crystal, space group, theory, result
Ag6AlSn, P4/mmm, DFT (r2SCAN), G 25.2 GPa; Young's modulus E 69.7 GPa; lateral contraction ratio ν 0.38; calculated density 9.28 g cm⁻³; bulk modulus 96.7 GPa; universal anisotropic index 1.8
SrBiO2Cl, #63, r2SCAN+rVV10, G 23 GPa; Young's modulus E 59 GPa
Ni3Bi2S2, #12, DFT (r2SCAN), G 20 GPa; Young's modulus E 54 GPa
MgZr3N, #221, DFT (r2SCAN), G 69.7 GPa; Young's modulus E 178 GPa; lateral contraction ratio ν 0.28; calculated density 5.62 g cm⁻³; bulk modulus 133 GPa; universal anisotropic index 0.00
Fe7Al, #229, DFT (r2SCAN), G 88 GPa; Young's modulus E 225 GPa
YCl4, C2/m, r2SCAN+rVV10, G 3.4 GPa; Young's modulus E 9.0 GPa; lateral contraction ratio ν 0.34; calculated density 2.26 g cm⁻³; bulk modulus 5.7 GPa; universal anisotropic index 4.9
ZnAl3GeN5, #17, DFT (r2SCAN), G 120 GPa; Young's modulus E 300 GPa
TiMnIrSi, #216, DFT (r2SCAN), G 138 GPa; Young's modulus E 351 GPa; lateral contraction ratio ν 0.27; calculated density 10.6 g cm⁻³; bulk modulus 258 GPa; universal anisotropic index 0.02
ScNi2P2, #139, DFT (r2SCAN), G 83.6 GPa; Young's modulus E 216 GPa; lateral contraction ratio ν 0.29; calculated density 5.77 g cm⁻³; bulk modulus 169 GPa; universal anisotropic index 0.34
C10H10CdCl2N2, #14, r2SCAN+rVV10, G 5.5 GPa; Young's modulus E 14.7 GPa; lateral contraction ratio ν 0.33; calculated density 2.02 g cm⁻³; bulk modulus 13.3 GPa; universal anisotropic index 3.9
Sc4CNS2, #164, DFT (r2SCAN), G 102 GPa; Young's modulus E 247 GPa; lateral contraction ratio ν 0.21; calculated density 3.78 g cm⁻³; bulk modulus 141 GPa; universal anisotropic index 0.01
Fe2CuGe2, #51, DFT (r2SCAN), G 72 GPa; Young's modulus E 179 GPa
Ti2Mo2C3, #166, DFT (r2SCAN), G 141 GPa; Young's modulus E 361 GPa
AgCu2SbTe4, #121, DFT (r2SCAN), G 18 GPa; Young's modulus E 48 GPa
Sr2AuGa3Al4, #115, DFT (r2SCAN), G 35.4 GPa; Young's modulus E 90.0 GPa; lateral contraction ratio ν 0.27; calculated density 5.44 g cm⁻³; bulk modulus 65.1 GPa; universal anisotropic index 0.04
CaZnBi2, I4/mmm, r2SCAN+rVV10, G 20 GPa; Young's modulus E 52 GPa
TiCoZn2, #59, DFT (r2SCAN), G 53.1 GPa; Young's modulus E 140 GPa; lateral contraction ratio ν 0.32; calculated density 7.41 g cm⁻³; bulk modulus 129 GPa; universal anisotropic index 0.89
Mg3Ga2P4, I-42m, DFT (r2SCAN), G 43 GPa; Young's modulus E 105 GPa
Nb5Ni4P4, #87, DFT (r2SCAN), G 119 GPa; Young's modulus E 303 GPa; lateral contraction ratio ν 0.28; calculated density 7.90 g cm⁻³; bulk modulus 227 GPa; universal anisotropic index 0.05
Y2BiTe, #166, r2SCAN+rVV10, G 36.3 GPa; Young's modulus E 91.6 GPa; lateral contraction ratio ν 0.26; calculated density 7.10 g cm⁻³; bulk modulus 63.6 GPa; universal anisotropic index 1.8
Ba4Nb2WO12, #160, DFT (r2SCAN), G 61.8 GPa; Young's modulus E 158 GPa; lateral contraction ratio ν 0.28; calculated density 6.78 g cm⁻³; bulk modulus 117 GPa; universal anisotropic index 0.49
CsInO2, Pbca, DFT (r2SCAN), G 18 GPa; Young's modulus E 49 GPa
VNiPd2, #139, DFT (r2SCAN), G 91.0 GPa; Young's modulus E 236 GPa; lateral contraction ratio ν 0.30; calculated density 10 g cm⁻³; bulk modulus 194 GPa; universal anisotropic index 0.97
Ba3Ir, #193, r2SCAN+rVV10, G 5.2 GPa; Young's modulus E 13.2 GPa; lateral contraction ratio ν 0.27; calculated density 5.13 g cm⁻³; bulk modulus 9.2 GPa; universal anisotropic index 1.6
NiPt4Zn3, #139, DFT (r2SCAN), G 74.0 GPa; Young's modulus E 198 GPa; lateral contraction ratio ν 0.34; calculated density 15.5 g cm⁻³; bulk modulus 204 GPa; universal anisotropic index 0.83
CeRhSb, Pnma, DFT (r2SCAN), G 38.4 GPa; Young's modulus E 102 GPa; lateral contraction ratio ν 0.33; calculated density 8.95 g cm⁻³; bulk modulus 97.0 GPa; universal anisotropic index 0.35
La16As2O16Te3Se2, Immm, r2SCAN+rVV10, G 30 GPa; Young's modulus E 79 GPa
cubic lithium cesium molybdate, -, r2SCAN+rVV10, G 14 GPa; Young's modulus E 37 GPa
CoNi3Cu, #160, DFT (r2SCAN), G 93.4 GPa; Young's modulus E 244 GPa; lateral contraction ratio ν 0.31; calculated density 9.28 g cm⁻³; bulk modulus 210 GPa; universal anisotropic index 1.4
Mn2C, #60, DFT (r2SCAN), G 92.3 GPa; Young's modulus E 231 GPa; lateral contraction ratio ν 0.25; calculated density 6.43 g cm⁻³; bulk modulus 155 GPa; universal anisotropic index 0.08
LaMgNi, #189, DFT (r2SCAN), G 20.5 GPa; Young's modulus E 55.0 GPa; lateral contraction ratio ν 0.34; calculated density 5.53 g cm⁻³; bulk modulus 57.2 GPa; universal anisotropic index 0.64
Sc3Au4Ge2, #189, DFT (r2SCAN), G 34.8 GPa; Young's modulus E 95.4 GPa; lateral contraction ratio ν 0.37; calculated density 10.6 g cm⁻³; bulk modulus 121 GPa; universal anisotropic index 0.43